Calculated properties

We ran r2SCAN+rVV10 on tetragonal CuNa2RbS2 (I4/mmm, tetragonal) and found that its mean electron effective mass is 0.40 electron masses.
We ran GGA-PBEsol on Mg3Ge2CN6 (C2/m) and found that its mean electron effective mass is 0.49 electron masses.